Simulation summary

At the r²SCAN level, the (01-11) surface plane of trigonal Dy2O3 (dysprosium oxide) (P-3m1) (outermost layer O, subsurface Dy, from the bulk band edges) (remark: 4f levels left out) shows a surface electron affinity χ of 1.04 eV. According to Boltzmann equation in r²SCAN, monoclinic Al4O9Rh2 (C2/m) has a coherence fraction κC/(κP + κC) at 300 K from r2SCAN BTE calculations of 2.54 %, a max-to-min anisotropy ratio of the phonon thermal conductivity at 300 K from r²SCAN BTE calculations of 2.32, a worst-direction phonon thermal conductivity kph at 300 K (Boltzmann transport, r2SCAN) of 17.51 W m-1 K-1, a mean relative phonon linewidth at 300 K (BTE, r2SCAN) of 0.70 % and an average lattice thermal conductivity at 300 K (r2SCAN) of 28.7 W m-1 K-1.